When FeGa$_2$S$_4$ (space group C2/m) is calculated with LDA (remark: doubtful: it includes the strain energy of another functional's geometry), the formation energy from the elements is -0.70 eV per atom.
When RuNiSi (space group P4/nmm) is calculated with optB88-vdW (remark: doubtful: it includes the strain energy of another functional's geometry), the formation energy from the elements is -0.33 eV per atom.
When MgSc2HfS6 (space group R3) is calculated with r2SCAN, the formation energy from the elements is -1.93 eV per atom.
When skutterudite RhAs$_3$ is calculated with revPBE+D3, the formation energy from the elements is -0.41 eV per atom.
We ran PBEsol on NaInMoF$_6$ (space group P312) and found that its formation energy from the elements is -2.32 eV per atom.
We ran MACE-MPA-0 (machine-learned potential) on CoAg$_6$ (space group R$\bar{3}$m) and found that its formation energy from the elements is 0.16 eV per atom.
We ran PBEsol on Ni$_5$Si (space group Cmmm) and found that its formation energy from the elements is -0.33 eV per atom.
When Mo$_4$CoGaS$_8$ (space group F$\bar{4}$3m) is calculated with MACE-MPA-0 (machine-learned potential), the formation energy from the elements is -0.67 eV per atom.
When Rb3U2ZrSe6 (space group C2/m) is calculated with r2SCAN+rVV10, the formation energy from the elements is -1.58 eV per atom.
We ran r2SCAN+U+rVV10 on Rb$_2$NiBr$_2$Cl$_2$ (space group Cmmm) and found that its formation energy from the elements is -1.46 eV per atom.
We ran r2SCAN on ScWN$_3$ (space group P2$_1$/m) and found that its formation energy from the elements is -1.13 eV per atom.
We ran mBEEF on TiTaW$_3$ (space group Fmm2) (remark: doubtful: it includes the strain energy of another functional's geometry) and found that its formation energy from the elements is -0.03 eV per atom.
When Na$_2$HgBr$_4$ (space group Cmmm) is calculated with PET-OMat-S (machine-learned potential), the formation energy from the elements is -1.21 eV per atom.
We ran r2SCAN+rVV10 on RbTl$_2$I$_3$ (space group I4/mmm) and found that its formation energy from the elements is -1.03 eV per atom.
We ran PBEsol on CsWSO$_6$ (space group P312) and found that its formation energy from the elements is -1.60 eV per atom.
We ran PBEsol on Mg3Y4Ru2 (space group P2/m) and found that its formation energy from the elements is -0.18 eV per atom.
We ran r2SCAN on ScVO$_4$ (space group P2/c) and found that its formation energy from the elements is -3.09 eV per atom.
We ran vdW-DF2 on ordered Si$_{0.5}$Ge$_{0.5}$SSe (space group P$\bar{3}$m1) and found that its formation energy from the elements is -0.30 eV per atom.
When KTl$_2$VCl$_5$ (space group Immm) is calculated with r2SCAN+U+rVV10, the formation energy from the elements is -1.52 eV per atom.
We ran r2SCAN on NdGeSi (space group Imma) and found that its formation energy from the elements is -0.65 eV per atom.
When CaY$_2$ScAs$_4$ (space group P2/m) is calculated with r2SCAN, the formation energy from the elements is -1.54 eV per atom.
When NaGe$_3$P$_3$ (space group Pmc2$_1$) is calculated with PBE+D3, the formation energy from the elements is -0.18 eV per atom.
We ran rev-vdW-DF2 on Ti2InC (space group P63/mmc) and found that its formation energy from the elements is -0.73 eV per atom.
When Tl$_2$CrPu$_3$O$_{12}$ (space group C2/m) is calculated with r2SCAN+U, the formation energy from the elements is -2.19 eV per atom.